Simulation summary

r2SCAN meta-GGA run on NbFe4Rh [F-43m] finished: energy above hull (E_hull) = 61 meV/atom, atomisation energy per atom = 5.18 eV/atom, density of states at the Fermi level = 1.02 per eV per atom, bare Sommerfeld coefficient = 14.34 mJ/(mol K²), calculated density = 8.89 g/cm3
r2SCAN meta-GGA run on MgTiCuZn [F-43m] finished: energy above hull (E_hull) = 74 meV/atom, atomisation energy per atom = 3.05 eV/atom, density of states at the Fermi level = 0.51 per eV per atom, bare Sommerfeld coefficient = 4.80 mJ/(mol K²), calculated density = 5.54 g/cm3
r2SCAN meta-GGA run on La5ZnGe3 [P63/mcm] finished: energy above hull (E_hull) = 118 meV/atom, atomisation energy per atom = 4.35 eV/atom, density of states at the Fermi level = 0.71 per eV per atom, bare Sommerfeld coefficient = 14.94 mJ/(mol K²), calculated density = 6.45 g/cm3
r2SCAN+rVV10 run on Ta2NiSe5 [Cmcm] finished: energy above hull (E_hull) = 0.0 meV/atom, atomisation energy per atom = 5.22 eV/atom, density of states at the Fermi level = 0.18 per eV per atom, bare Sommerfeld coefficient = 3.44 mJ/(mol K²), calculated density = 7.65 g/cm3, ΔH_f (incl. SOC) = -0.831 eV/atom
r2SCAN meta-GGA run on Pd3Au3Al2 [P-62m] finished: energy above hull (E_hull) = 51 meV/atom, atomisation energy per atom = 4.22 eV/atom, density of states at the Fermi level = 0.41 per eV per atom, bare Sommerfeld coefficient = 7.76 mJ/(mol K²), calculated density = 12.75 g/cm3, ΔH_f (incl. SOC) = -0.508 eV/atom
r2SCAN meta-GGA run on V2CrPt8 [C2/m] finished: energy above hull (E_hull) = 42 meV/atom, atomisation energy per atom = 5.75 eV/atom, density of states at the Fermi level = 0.83 per eV per atom, bare Sommerfeld coefficient = 21.6 mJ/(mol K²), calculated density = 17.51 g/cm3, ΔH_f (incl. SOC) = -0.437 eV/atom
r2SCAN meta-GGA run on ScCu3Al2 [P63/mmc] finished: energy above hull (E_hull) = 36 meV/atom, atomisation energy per atom = 4.18 eV/atom, density of states at the Fermi level = 0.26 per eV per atom, bare Sommerfeld coefficient = 3.72 mJ/(mol K²), calculated density = 5.53 g/cm3
r2SCAN meta-GGA run on NiAl2Si2 [Immm] finished: energy above hull (E_hull) = 98 meV/atom, atomisation energy per atom = 4.46 eV/atom, density of states at the Fermi level = 0.23 per eV per atom, bare Sommerfeld coefficient = 2.65 mJ/(mol K²), calculated density = 3.64 g/cm3
r2SCAN meta-GGA run on Co3CuGa4 [P4/mmm] finished: energy above hull (E_hull) = 43 meV/atom, atomisation energy per atom = 3.82 eV/atom, density of states at the Fermi level = 0.30 per eV per atom, bare Sommerfeld coefficient = 5.68 mJ/(mol K²), calculated density = 8.96 g/cm3
r2SCAN+rVV10 run on Bi4As3S [Pm] finished: energy above hull (E_hull) = 73 meV/atom, atomisation energy per atom = 2.86 eV/atom, density of states at the Fermi level = 0.37 per eV per atom, bare Sommerfeld coefficient = 6.96 mJ/(mol K²), calculated density = 8.41 g/cm3, ΔH_f (incl. SOC) = -0.015 eV/atom
r2SCAN meta-GGA run on BiSc4Te2Se [P2/m] finished: energy above hull (E_hull) = 74 meV/atom, atomisation energy per atom = 4.47 eV/atom, density of states at the Fermi level = 0.57 per eV per atom, bare Sommerfeld coefficient = 10.80 mJ/(mol K²), calculated density = 6.09 g/cm3, ΔH_f (incl. SOC) = -1.276 eV/atom
r2SCAN meta-GGA run on MnFeRu2 [P4/mmm] finished: energy above hull (E_hull) = 39 meV/atom, atomisation energy per atom = 5.14 eV/atom, density of states at the Fermi level = 0.71 per eV per atom, bare Sommerfeld coefficient = 6.72 mJ/(mol K²), calculated density = 9.83 g/cm3
r2SCAN meta-GGA run on rock-salt YP finished: energy above hull (E_hull) = 0.0 meV/atom, atomisation energy per atom = 5.62 eV/atom, density of states at the Fermi level = 0.07 per eV per atom, bare Sommerfeld coefficient = 0.34 mJ/(mol K²), calculated density = 4.34 g/cm3 [measured: cohesive energy = 1051 kJ/mol (heats of formation), density = 4.32 g/cm³ (X-ray)]
r2SCAN meta-GGA run on Pd9In2Sn [P4/mmm] finished: energy above hull (E_hull) = 22 meV/atom, atomisation energy per atom = 4.23 eV/atom, density of states at the Fermi level = 0.67 per eV per atom, bare Sommerfeld coefficient = 18.8 mJ/(mol K²), calculated density = 11.3 g/cm3, ΔH_f (incl. SOC) = -0.477 eV/atom
r2SCAN meta-GGA run on ThGa [Pnma] finished: energy above hull (E_hull) = 0.0 meV/atom, atomisation energy per atom = 4.99 eV/atom, density of states at the Fermi level = 0.72 per eV per atom, bare Sommerfeld coefficient = 3.38 mJ/(mol K²), calculated density = 9.70 g/cm3, ΔH_f (incl. SOC) = -0.615 eV/atom
r2SCAN meta-GGA run on Ti3CoIr2GaAl2 [Amm2] finished: energy above hull (E_hull) = 58 meV/atom, atomisation energy per atom = 5.57 eV/atom, density of states at the Fermi level = 0.35 per eV per atom, bare Sommerfeld coefficient = 7.38 mJ/(mol K²), calculated density = 9.00 g/cm3, ΔH_f (incl. SOC) = -0.786 eV/atom